DFT results

LaMgPd in P-62m; RPBE (remark: −2.69 eV on another face); E_ads(O) from RPBE -2.92 eV